{"compound": "GeSb₂Sc₂Te₇", "space_group": "P3̄m1, No. 164", "system": "+2% biaxial strain in the (0001) plane", "method": "rVV10", "frequency of the lowest Γ-point optical mode (negative values denote imaginary frequencies) [1/cm]": -25.02}
{"compound": "HfTe₂", "space_group": "P6₃mc, No. 186", "system": "-1% biaxial strain in the (0001) plane", "method": "r2SCAN+rVV10", "frequency of the lowest Γ-point optical mode (negative values denote imaginary frequencies) [1/cm]": 16.32}
{"compound": "AuCl₂Cs₄H", "space_group": "P2/m, No. 10", "method": "PET-MAD-S 1.6 (machine-learned potential)", "frequency of the lowest Γ-point optical mode (negative values denote imaginary frequencies) [1/cm]": 25.41}
{"compound": "GeHf₂", "space_group": "I4/mcm, No. 140", "system": "+4.5% shear strain between [001] and [110]", "method": "HSE06", "frequency of the lowest Γ-point optical mode (negative values denote imaginary frequencies) [1/cm]": 78.49}
{"compound": "Ti5MoCo4", "space_group": "P4/mmm", "system": "-1.5% biaxial strain in the (110) plane", "method": "r2SCAN", "frequency of the lowest Γ-point optical mode (negative values denote imaginary frequencies) [1/cm]": 58.90}
{"compound": "C₂O₆SrZn", "space_group": "R3̄, No. 148", "method": "r2SCAN", "frequency of the lowest Γ-point optical mode (negative values denote imaginary frequencies) [1/cm]": 79.06, "mean electronic dielectric constant ε∞": 2.844, "directionally averaged long-wavelength refractive index": 1.687, "optical birefringence (extraordinary minus ordinary)": -0.193}
{"compound": "H₅InMg", "space_group": "Immm, No. 71", "method": "SevenNet-l3i5 (machine-learned potential)", "frequency of the lowest Γ-point optical mode (negative values denote imaginary frequencies) [1/cm]": -217.0}
{"compound": "MgPt₅Sn", "space_group": "P4/mmm, No. 123", "method": "PET-OMat-S (machine-learned potential)", "frequency of the lowest Γ-point optical mode (negative values denote imaginary frequencies) [1/cm]": 62.35}
{"compound": "InN₂Sc", "space_group": "Pmmn, No. 59", "system": "-3% uniaxial strain along [001]", "method": "r2SCAN", "frequency of the lowest Γ-point optical mode (negative values denote imaginary frequencies) [1/cm]": 127.6, "direction-averaged lattice contribution to the thermal conductivity at 300 K [W/(m K)]": 14.80, "mean κ_lat of the monoisotopic crystal at T = 300 K [W/(m K)]": 14.81}
{"compound": "In4GeS3", "space_group": "I4/mmm", "system": "-1% uniaxial strain along [100]", "method": "r2SCAN", "frequency of the lowest Γ-point optical mode (negative values denote imaginary frequencies) [1/cm]": 50.33}
{"compound": "ReRh₂", "space_group": "Cmcm, No. 63", "system": "+2% biaxial strain in the (010) plane", "method": "SevenNet-0 (machine-learned potential)", "frequency of the lowest Γ-point optical mode (negative values denote imaginary frequencies) [1/cm]": 43.96}
{"compound": "BCa₂Ir", "space_group": "R3m, No. 160", "method": "SevenNet-l3i5 (machine-learned potential)", "frequency of the lowest Γ-point optical mode (negative values denote imaginary frequencies) [1/cm]": 117.4}